DFT results

crystal	symmetry	theory	result
intermetallic Ba2MgAl7	No. 115	HSE03	unit-cell volume (Z = 1) 242.5 Å³
niobium tungsten iridium oxide (NbW2IrO8)	No. 65	DFT-PBE	volume of the unit cell (24 atoms) 276.2 Å³; volume per atom 11.51 Å³
CaMgAu2Zn	F222	DFT-PBEsol	volume of the conventional unit cell 409.0 Å³; number of atoms in the cell 20; volume per atom 20.45 Å³
TiGeSi	No. 22	DFT-PBEsol	unit-cell volume 352.1 Å³; number of atoms in the cell 24